According to r2SCAN+rVV10, Na(110) on B-ended Ta2B(001) (CuAl2 structure) has an ideal work of separation (W_sep) of 1.52 J/m2, a W_adh (upper limit 2 × metal surface energy) of 0.53 J/m2, a wetting angle θ of 0 deg and an interfacial separation of 2.22 Å.
According to r2SCAN+rVV10, Ti(0001) on top of KBr(110) (rock salt type) (remark: this method failed a lab check: a work of adhesion's change between two substrates) has an ideal work of separation (W_sep) of 0.69 J/m2, a W_adh (upper limit 2 × metal surface energy) of 0.69 J/m2 and a wetting angle θ of 135 deg.
According to r2SCAN+rVV10, Fm-3m Na2Se(110) on Pn-3m Ag2O(110) has a separation work of 1.02 J/m2, a d_min (film–substrate) of 2.48 Å and an interface dipole barrier of -0.79 eV.
At the r2SCAN+rVV10 level, Fm-3m PtIn2(110) on F-43m GaSb(110) (remark: this method failed a lab check: work of separation) shows a separation work of 1.31 J/m2.
At the r2SCAN+rVV10 level, rhombohedral Bi2Te2S(0001)/orthorhombic GeSe(001) shows a separation work of 0.24 J/m2 and a d_min (film–substrate) of 3.24 Å.
According to r2SCAN+rVV10, cubic NaBr(100)/cubic Si(100) has a separation work of 0.368 J/m2, a d_min (film–substrate) of 2.49 Å and an interface dipole barrier of -1.32 eV.
According to r2SCAN+rVV10, tetragonal SmSF(001)/cubic CaS(100) has a separation work of 1.24 J/m2, a d_min (film–substrate) of 2.66 Å and an interface dipole barrier of 1.94 eV.
At the r2SCAN+rVV10 level, face-centered cubic Au(111)/tetragonal Ta2Ni(110) shows a separation work of 4.15 J/m2, a d_min (film–substrate) of 2.72 Å and a contact potential of 1.35 eV.
According to r2SCAN+rVV10, tetragonal TaRu(101)/rhombohedral LiNbO3(11-20) (remark: this method failed a lab check: work of separation) has a separation work of 3.01 J/m2.
At the r2SCAN+rVV10 level, monoclinic AlGa3N4(010) [wurtzite (11-20)]/hexagonal AlN(11-20) shows a separation work of 5.17 J/m2, a d_min (film–substrate) of 1.87 Å and an interface dipole barrier of 0.341 eV.
At the r2SCAN+rVV10 level, R-3m Bi3Se4(0001) on Pm-3n V3Sb(111) shows a separation work of 2.84 J/m2, a d_min (film–substrate) of 2.37 Å and a contact potential of 1.18 eV.
According to r2SCAN+rVV10, K(110) on top of B-terminated ReB2(0001) (rhenium diboride type) has an ideal work of separation (W_sep) of 1.44 J/m2, a W_adh (upper limit 2 × metal surface energy) of 0.26 J/m2, a wetting angle θ of 0 deg and an interfacial separation of 2.55 Å.
At the r2SCAN+rVV10 level, monoclinic Hf2Te(001)/hexagonal TlInS2(10-10) (remark: this method failed a lab check: work of separation) shows a separation work of 0.98 J/m2.
At the r2SCAN+rVV10 level, cubic Co2MnSi(110)/B2 NdCd(110) shows a separation work of 2.58 J/m2, a d_min (film–substrate) of 2.65 Å and a contact potential of 1.18 eV.
At the r2SCAN+rVV10 level, orthorhombic TaVO5(101)/rhombohedral MgB9N(10-11) shows a separation work of 2.04 J/m2, a d_min (film–substrate) of 1.47 Å and an interface dipole barrier of -0.27 eV.
According to r2SCAN+rVV10, Sn(100) on ZrN(001) (rock salt structure) has an ideal work of separation (W_sep) of 1.60 J/m2, a W_adh (upper limit 2 × metal surface energy) of 1.19 J/m2, a wetting angle θ of 0 deg and an interfacial separation of 2.75 Å.
According to r2SCAN+rVV10, hexagonal Yb3Si5(10-10)/α-W(110) has a separation work of 4.01 J/m2, a d_min (film–substrate) of 2.43 Å and a contact potential of -0.824 eV.
At the r2SCAN+rVV10 level, Cu(001) on Al-ended V2AlC(0001) (211 MAX structure) shows an ideal work of separation (W_sep) of 3.70 J/m2, a W_adh (upper limit 2 × metal surface energy) of 3.70 J/m2, a wetting angle θ of 33.7 deg and an interfacial separation of 1.98 Å.
According to r2SCAN+rVV10, TiAl(101) on top of HfO2(100) (polar orthorhombic hafnia structure) (remark: this method failed a lab check: a work of adhesion's change between two substrates) has an ideal work of separation (W_sep) of 2.09 J/m2, a W_adh (upper limit 2 × metal surface energy) of 2.09 J/m2 and a wetting angle θ of 89 deg.
According to r2SCAN+rVV10, Pm-3n W(100) on Fm-3m MgS(100), fit 2 (remark: this method failed a lab check: work of separation) has a separation work of 1.47 J/m2.
According to r2SCAN+rVV10, cubic GaAs(110)/tetragonal AlInAs2(100) [zincblende (110)] has a separation work of 1.74 J/m2, a closest approach of atoms across the junction of 2.46 Å and an interface dipole potential step of 0.01 eV.
According to r2SCAN+rVV10, orthorhombic PtO2(110)/monoclinic Zn3Mo2O9(10-2) has a separation work of 1.36 J/m2, a d_min (film–substrate) of 1.91 Å and an interface dipole barrier of 0.642 eV.
At the r2SCAN+rVV10 level, hexagonal NbN(10-10)/orthorhombic SrZrO3(101), lattice match 3 (remark: this method failed a lab check: work of separation) shows a separation work of 1.83 J/m2.
At the r2SCAN+rVV10 level, Ag(111) on YAlO3(100) (orthorhombic perovskite structure) (remark: this method failed a lab check: a work of adhesion's change between two substrates) shows an ideal work of separation (W_sep) of 0.87 J/m2, a W_adh (upper limit 2 × metal surface energy) of 0.87 J/m2 and a wetting angle θ of 107 deg.
At the r2SCAN+rVV10 level, Ta(110) on top of MgO(001) (rock salt type) (remark: this method failed a lab check: a work of adhesion's change between two substrates) shows an ideal work of separation (W_sep) of 0.920 J/m2, a W_adh (upper limit 2 × metal surface energy) of 0.923 J/m2 and a wetting angle θ of 133 deg.
At the r2SCAN+rVV10 level, Cu(001) on Li2SiO3(100) (lithium metasilicate structure) (remark: this method failed a lab check: a work of adhesion's change between two substrates) shows an ideal work of separation (W_sep) of 0.54 J/m2, a W_adh (upper limit 2 × metal surface energy) of 0.54 J/m2 and a wetting angle θ of 137 deg.
At the r2SCAN+rVV10 level, Fm-3m Ag(100) on Pn-3m SiC2N4(100) (remark: this method failed a lab check: work of separation) shows a separation work of 1.01 J/m2.
At the r2SCAN+rVV10 level, monoclinic As2Te3(001)/rhombohedral Bi2Te3(0001) shows a separation work of 0.29 J/m2 and a d_min (film–substrate) of 3.36 Å.
According to r2SCAN+rVV10, Ag(111) on top of MoSi2(101) (molybdenum disilicide type) has an ideal work of separation (W_sep) of 2.39 J/m2, a W_adh (upper limit 2 × metal surface energy) of 2.39 J/m2, a wetting angle θ of 22 deg and an interfacial separation of 2.08 Å.
At the r2SCAN+rVV10 level, cubic Laves phase YRh2(100)/HfO2(010) [Pbca] (remark: this method failed a lab check: work of separation) shows a separation work of 2.61 J/m2.
At the r2SCAN+rVV10 level, hexagonal LaZn5(0001)/hexagonal Ti2GaC(0001) shows a separation work of 4.23 J/m2, a d_min (film–substrate) of 2.69 Å and a contact potential of -0.03 eV.
At the r2SCAN+rVV10 level, cubic Ba2MgWO6(100)/cubic Ge(100) shows a separation work of 1.33 J/m2, a d_min (film–substrate) of 1.85 Å and an interface dipole barrier of -3.08 eV.